Calculated properties

Task: estimate the r2SCAN+U result for orthorhombic NaUO2Cl2 in #38.
Answer: nearest neighbours (U–O) 2.06 Å, nearest neighbours (U–Cl) 2.70 Å and nearest neighbours (Na–Cl) 2.79 Å

Task: estimate the r²SCAN result for the neutral Ag vacancy (VAg) in monoclinic Ag3In(PO4)2 in #12 (Wyckoff 4i, x = 0.34, y = 0, z = 0.83, silver-rich growth) (remark: Another defect let the crystal relax to a form that is 3 meV per atom lower, so the crystal is unstable at 0 K).
Answer: defect formation energy 0.80 eV

Task: estimate the r²SCAN result for trigonal Fr3NaCd2F9 in #164.
Answer: field gradient Vzz (Na) -0.22 ×10²¹ V/m², field gradient's asymmetry (Na) 0.00, quadrupole coupling size (Na) 0.558 MHz, highest NQR line (Na) 0.279 MHz, field gradient Vzz (Cd) 1.07 ×10²¹ V/m² and field gradient's asymmetry (Cd) 0.00

Task: estimate the r2SCAN+rVV10 result for the Sc-terminated ScB2(11−21)/In(101) interface.
Answer: work of separation 1.90 J/m², work of adhesion (at most twice the metal's surface energy) 1.03 J/m², contact angle 0 degrees and spacing 1.92 Å